crystal & space group & functional & DOS within ~0.4 eV of EF [states/eV per atom] \\
\hline
CaCu2AsP & P3m1 & r²SCAN & 0.582 \\
orthorhombic Al2PdCaGe & Fmm2, #42 & LAK & 0.221 \\